Q: What does PBEsol give for NaIH6 (R-3m) (remark: doubtful)?
A: The volume of the unit cell (hexagonal axes, Z = 3) is 446.7 Å³ and the volume per atom is 18.61 Å³.

Q: What does MACE-MPA-0 (machine-learned potential) give for the hafnium tantalum niobium carbide HfTaNbC$_{3}$ (P3m1)?
A: The volume of the unit cell (6 atoms) is 69.82 Å³.

Q: What does LDA give for the scandium gallium aluminum nitride Sc$_{3}$GaAlN$_{5}$ (I4mm)?
A: The volume of the unit cell is 202.8 Å³ and the number of atoms in the cell is 20.

Task: estimate the r2SCAN result for the nickel vanadium sulfide NiV$_{4}$S$_{8}$ (P-1).
Answer: volume of the unit cell (Z = 1) 219.8 Å³

Q: What does r2SCAN give for chalcopyrite BeCN$_{2}$ (I-42d)?
A: The volume of the unit cell (16 atoms) is 97.60 Å³.

Q: What does r2SCAN+rVV10 give for the zirconium tin selenide ZrSn$_{2}$Se$_{6}$ (R-3m)?
A: The volume of the unit cell (hexagonal axes, 27 atoms) is 707.9 Å³ and the volume per atom is 26.22 Å³.

Task: estimate the r2SCAN result for rock-salt RbCl (Fm-3m).
Answer: volume of the unit cell 288.9 Å³ and number of formula units Z 4

Q: What does r2SCAN+rVV10 give for the bismuth sulfide Bi$_{8}$S$_{3}$ (R-3m)?
A: The volume of the unit cell (hexagonal axes, 33 atoms) is 1016 Å³ and the volume per atom is 30.80 Å³.

Task: estimate the r2SCAN result for CoTi2S4 (C2/m).
Answer: volume of the unit cell 228.3 Å³, number of atoms in the cell 14 and volume per atom 16.31 Å³

Q: What does r2SCAN give for the manganese nitride Mn$_{3}$N (P6$_{3}$22) (remark: not the ground state)?
A: The volume of the unit cell (Z = 2) is 92.09 Å³.

Task: estimate the HSE06 result for Nb$_{4}$Zn$_{3}$ intermetallic (P6/mmm).
Answer: volume of the unit cell (Z = 1) 112.2 Å³

Q: What does r2SCAN give for the sodium gallium aluminum fluoride NaGaAlF$_{7}$ (Imma)?
A: The volume of the unit cell (Z = 4) is 503.2 Å³.

Task: estimate the r2SCAN result for the copper molybdenum oxide Cu$_{3}$Mo$_{2}$O$_{9}$ (P2$_{1}$/m).
Answer: volume of the unit cell (28 atoms) 395.9 Å³ and volume per atom 14.14 Å³

Task: estimate the PBEsol result for BaSrMgSi$_{2}$O$_{7}$ (P2$_{1}$).
Answer: volume of the unit cell 345.7 Å³ and number of atoms in the cell 24

Task: estimate the r2SCAN result for Hf$_{2}$CSi (P6$_{3}$/mmc).
Answer: volume of the unit cell (Z = 2) 123.6 Å³ and volume per atom 15.45 Å³

Q: What does r2SCAN give for RaAg$_{2}$SiSe$_{4}$ (I222)?
A: The volume of the unit cell (16 atoms) is 439.5 Å³ and the volume per atom is 27.47 Å³.

Task: estimate the r2SCAN+U+rVV10 result for anatase titanium dioxide.
Answer: volume of the unit cell 136.7 Å³, number of formula units Z 4 and volume per atom 11.39 Å³

Task: estimate the PET-OMAD-S (machine-learned potential) result for Cs2PbCl2Br2 (I4/mmm).
Answer: volume of the unit cell (14 atoms) 559.2 Å³

Task: estimate the HSE06 result for Co$_{5}$Cu$_{2}$ intermetallic (C2/m) (remark: doubtful).
Answer: volume of the unit cell 168.4 Å³, number of atoms in the cell 14 and volume per atom 12.03 Å³

Q: What does r2SCAN give for the sodium rhodium selenide NaRhSe$_{2}$ (R-3m)?
A: The volume of the unit cell (hexagonal axes, Z = 3) is 243.5 Å³.

Task: estimate the r2SCAN result for ScPtIn$_{2}$ intermetallic (Cmcm).
Answer: volume of the unit cell (Z = 4) 330.1 Å³

Task: estimate the PBE result for FeCo2Se4 (C2/m).
Answer: volume of the unit cell 232.9 Å³, number of formula units Z 2 and volume per atom 16.64 Å³

Task: estimate the r2SCAN+rVV10 result for Ba2ZnHfS5 (Cmc21).
Answer: volume of the unit cell 885.6 Å³ and number of formula units Z 4

Task: estimate the rVV10 result for C28H14I2N4 (P-1).
Answer: volume of the unit cell 532.6 Å³ and number of formula units Z 1

Task: estimate the LDA result for Li$_{4}$OCl$_{2}$ (I4/mmm).
Answer: volume of the unit cell 172.0 Å³, number of formula units Z 2 and volume per atom 12.28 Å³

Q: What does r2SCAN give for Ti3SnO7 (P-1)?
A: The volume of the unit cell (22 atoms) is 265.5 Å³.

Task: estimate the r2SCAN result for ScMgZrZn intermetallic (F-43m).
Answer: volume of the unit cell 321.1 Å³ and number of atoms in the cell 16

Task: estimate the r2SCAN+rVV10 result for the silver cadmium indium selenide Ag$_{2}$Cd$_{5}$In$_{4}$Se$_{12}$ (P2$_{1}$).
Answer: volume of the unit cell (46 atoms) 1297 Å³ and volume per atom 28.19 Å³

Task: estimate the r2SCAN+rVV10 result for C$_{12}$H$_{10}$CuIN$_{4}$ (P-1).
Answer: volume of the unit cell (56 atoms) 623.3 Å³

Task: estimate the r2SCAN result for ZnReF6 (R-3).
Answer: volume of the unit cell (hexagonal axes) 311.3 Å³ and number of atoms in the cell 24

Q: What does HISS give for Ag$_{2}$CdGeTe$_{3}$Se (Cm)?
A: The volume of the unit cell (16 atoms) is 487.8 Å³ and the volume per atom is 30.49 Å³.

Task: estimate the r2SCAN result for the potassium thallium gadolinium iodide K$_{2}$TlGdI$_{6}$ (C2).
Answer: volume of the unit cell (Z = 2) 978.8 Å³